BaBiAlS₄ in P2₁/m, free holes / r2SCAN + SOC / 900 K Seebeck coefficient when doped to 1e+18 carriers per cubic centimeter: 747 uV/K / 900 K Seebeck coefficient when doped to 1e+19 carriers per cubic centimeter: 549 uV/K / 900 K Seebeck coefficient when doped to 1e+20 carriers per cubic centimeter: 351 uV/K / 900 K Seebeck coefficient when doped to 1e+21 carriers per cubic centimeter: 164 uV/K
Ba₂SrSnS₄ in Imma, conduction-band electrons / HSE06 + SOC / 900 K Seebeck coefficient when doped to 1e+18 carriers per cubic centimeter: -628 uV/K / 900 K Seebeck coefficient when doped to 1e+19 carriers per cubic centimeter: -432 uV/K / 900 K Seebeck coefficient when doped to 1e+20 carriers per cubic centimeter: -252 uV/K / 900 K Seebeck coefficient when doped to 1e+21 carriers per cubic centimeter: -110 uV/K
SrCaO₂ in R3̄m, conduction-band electrons / r2SCAN + SOC / 900 K Seebeck coefficient when doped to 1e+18 carriers per cubic centimeter: -666 uV/K / 900 K Seebeck coefficient when doped to 1e+19 carriers per cubic centimeter: -468 uV/K / 900 K Seebeck coefficient when doped to 1e+20 carriers per cubic centimeter: -274 uV/K / 900 K Seebeck coefficient when doped to 1e+21 carriers per cubic centimeter: -106 uV/K
BeCdSn2As4 in I-42m, electrons / r2SCAN + SOC (remark: The undoped crystal's own electrons and holes change the coefficient by 10 μV/K or more up to 10¹⁸ per cm³ at 600 K and up to 10¹⁹ at 900 K, and the second set's often at heavier doping and lower temperature too. Those values hang on the gap, and on giving electrons and holes the same relaxation time. r2SCAN usually makes a gap too narrow. HSE06 gives these bands a gap of 0.60 eV) / 900 K Seebeck coefficient when doped to 1e+18 carriers per cubic centimeter: -147 uV/K / 900 K Seebeck coefficient when doped to 1e+19 carriers per cubic centimeter: -201 uV/K / 900 K Seebeck coefficient when doped to 1e+20 carriers per cubic centimeter: -119 uV/K
TiAsTe in Immm, conduction-band electrons / HSE06 + SOC / 900 K Seebeck coefficient when doped to 1e+18 carriers per cubic centimeter: 4 uV/K / 900 K Seebeck coefficient when doped to 1e+19 carriers per cubic centimeter: 3 uV/K / 900 K Seebeck coefficient when doped to 1e+20 carriers per cubic centimeter: -8 uV/K / 900 K Seebeck coefficient when doped to 1e+21 carriers per cubic centimeter: -77 uV/K
InAlN₂ in Pna2₁, free holes / HSE06 + SOC / 900 K Seebeck coefficient when doped to 1e+18 carriers per cubic centimeter: 821 uV/K / 900 K Seebeck coefficient when doped to 1e+19 carriers per cubic centimeter: 623 uV/K / 900 K Seebeck coefficient when doped to 1e+20 carriers per cubic centimeter: 425 uV/K / 900 K Seebeck coefficient when doped to 1e+21 carriers per cubic centimeter: 234 uV/K
Ca₅As₃F in I4/mcm, conduction-band electrons / HSE06 + SOC / 900 K Seebeck coefficient when doped to 1e+18 carriers per cubic centimeter: -642 uV/K / 900 K Seebeck coefficient when doped to 1e+19 carriers per cubic centimeter: -446 uV/K / 900 K Seebeck coefficient when doped to 1e+20 carriers per cubic centimeter: -263 uV/K / 900 K Seebeck coefficient when doped to 1e+21 carriers per cubic centimeter: -103 uV/K
Na6Ge2S7 in C2/c, electrons / HSE06 + SOC / 900 K Seebeck coefficient when doped to 1e+18 carriers per cubic centimeter: -512 uV/K / 900 K Seebeck coefficient when doped to 1e+19 carriers per cubic centimeter: -316 uV/K / 900 K Seebeck coefficient when doped to 1e+20 carriers per cubic centimeter: -135 uV/K
X2-Y₂SiO₅, free holes / r2SCAN + SOC / 900 K Seebeck coefficient when doped to 1e+18 carriers per cubic centimeter: 788 uV/K / 900 K Seebeck coefficient when doped to 1e+19 carriers per cubic centimeter: 590 uV/K / 900 K Seebeck coefficient when doped to 1e+20 carriers per cubic centimeter: 391 uV/K / 900 K Seebeck coefficient when doped to 1e+21 carriers per cubic centimeter: 192 uV/K
BaMo₂O₄(PO₄)₂ in P2₁/c, conduction-band electrons / HSE06 + SOC (remark: The electrons are so heavy that they may hop rather than move in bands, which the calculation assumes) / 900 K Seebeck coefficient when doped to 1e+18 carriers per cubic centimeter: -839 uV/K / 900 K Seebeck coefficient when doped to 1e+19 carriers per cubic centimeter: -640 uV/K / 900 K Seebeck coefficient when doped to 1e+20 carriers per cubic centimeter: -442 uV/K / 900 K Seebeck coefficient when doped to 1e+21 carriers per cubic centimeter: -243 uV/K
Sr₂Mg₂P₃ in C2/m, conduction-band electrons / HSE06 + SOC / 900 K Seebeck coefficient when doped to 1e+18 carriers per cubic centimeter: -603 uV/K / 900 K Seebeck coefficient when doped to 1e+19 carriers per cubic centimeter: -430 uV/K / 900 K Seebeck coefficient when doped to 1e+20 carriers per cubic centimeter: -234 uV/K / 900 K Seebeck coefficient when doped to 1e+21 carriers per cubic centimeter: -60 uV/K
ScIn(BO₃)₂ in R3̄, conduction-band electrons / HSE06 + SOC / 900 K Seebeck coefficient when doped to 1e+18 carriers per cubic centimeter: -608 uV/K / 900 K Seebeck coefficient when doped to 1e+19 carriers per cubic centimeter: -411 uV/K / 900 K Seebeck coefficient when doped to 1e+20 carriers per cubic centimeter: -228 uV/K / 900 K Seebeck coefficient when doped to 1e+21 carriers per cubic centimeter: -118 uV/K
cubic SnO₂ in Pa3̄, free holes / r2SCAN + SOC / 900 K Seebeck coefficient when doped to 1e+18 carriers per cubic centimeter: 898 uV/K / 900 K Seebeck coefficient when doped to 1e+19 carriers per cubic centimeter: 703 uV/K / 900 K Seebeck coefficient when doped to 1e+20 carriers per cubic centimeter: 505 uV/K / 900 K Seebeck coefficient when doped to 1e+21 carriers per cubic centimeter: 306 uV/K
Ba₂ZnSb₂ in Ibam, free holes / HSE06 + SOC / 900 K Seebeck coefficient when doped to 1e+18 carriers per cubic centimeter: 140 uV/K / 900 K Seebeck coefficient when doped to 1e+19 carriers per cubic centimeter: 362 uV/K / 900 K Seebeck coefficient when doped to 1e+20 carriers per cubic centimeter: 236 uV/K / 900 K Seebeck coefficient when doped to 1e+21 carriers per cubic centimeter: 93 uV/K
BaSrMgP₂ in Cmc2₁, free holes / HSE06 + SOC / 900 K Seebeck coefficient when doped to 1e+18 carriers per cubic centimeter: 689 uV/K / 900 K Seebeck coefficient when doped to 1e+19 carriers per cubic centimeter: 491 uV/K / 900 K Seebeck coefficient when doped to 1e+20 carriers per cubic centimeter: 298 uV/K / 900 K Seebeck coefficient when doped to 1e+21 carriers per cubic centimeter: 126 uV/K
Li₂TaO₃ in C2/m, free holes / r2SCAN + SOC (remark: The undoped crystal's own electrons and holes change the coefficient by 10 μV/K or more up to 10¹⁸ per cm³ at 600 K and up to 10¹⁹ at 900 K, and the second set's often at heavier doping and lower temperature too. Those values hang on the gap, and on giving electrons and holes the same relaxation time. r2SCAN usually makes a gap too narrow. HSE06 gives these bands a gap of 1.46 eV) / 900 K Seebeck coefficient when doped to 1e+18 carriers per cubic centimeter: 44 uV/K / 900 K Seebeck coefficient when doped to 1e+19 carriers per cubic centimeter: 240 uV/K / 900 K Seebeck coefficient when doped to 1e+20 carriers per cubic centimeter: 353 uV/K / 900 K Seebeck coefficient when doped to 1e+21 carriers per cubic centimeter: 177 uV/K